{"formula": "Pt2RhIn intermetallic", "sg": "I-4m2, tetragonal", "xc": "r2SCAN", "In 5p electron count per atom (filled states)": 2.1, "centre of gravity of the occupied In 5p states with respect to the Fermi energy [eV]": -4.31}
{"formula": "ScTaPt4 intermetallic", "sg": "C2/m, monoclinic", "xc": "r2SCAN", "Sc 3d electron count per atom (filled states)": 1.8, "centre of gravity of the occupied Sc 3d states with respect to the Fermi energy [eV]": -2.65, "Ta 5d electron count per atom (filled states)": 3.8, "centre of gravity of the occupied Ta 5d states with respect to the Fermi energy [eV]": -3.26, "Pt 5d electron count per atom (filled states)": 9.0, "centre of gravity of the occupied Pt 5d states with respect to the Fermi energy [eV]": -3.49}